Simulation summary

Calculations on Hg6Sb3As (space group R-3m) with r2SCAN yield a cell volume V (hexagonal axes) of 911.6 Å³ and a number of formula units Z of 3.
Calculations on Ba2AlSi (space group Amm2) with r2SCAN yield a unit cell volume of 278.2 Å³, a number of formula units Z of 2 and a volume per atom of 34.78 Å³.
With LDA, we obtain for Ca2Pt2Ga (space group C2/c) a unit cell volume of 399.4 Å³, a number of formula units Z of 4 and a volume per atom of 19.97 Å³.
Calculations on CdZnTe2 (space group P3m1) with PBE yield a unit cell volume of 131.3 Å³, a number of atoms in the cell of 4 and a volume per atom of 32.83 Å³.